Within r²SCAN, Gd4NCl5 (C2/m, no. 12) is found to have a distance to the next valence band of its spin of 0.06 eV.

γ-molybdenum monocarbide was studied in r²SCAN + SOC (remark: The undoped crystal's own electrons and holes change the coefficient by 10 μV/K or more up to 10²¹ per cm³ at 300 K, up to 10²¹ at 600 K and up to 10²¹ at 900 K, and the second set's often at heavier doping and lower temperature too. Those values hang on the overlap, and on giving electrons and holes the same relaxation time. r2SCAN can close a real gap. HSE06 gives these bands no gap), where its undoped conductivity over relaxation time (300 K) equals 350 ×10¹⁸ per Ω m s, its undoped conductivity over relaxation time (600 K) equals 350 ×10¹⁸ per Ω m s and its undoped conductivity over relaxation time (900 K) equals 350 ×10¹⁸ per Ω m s.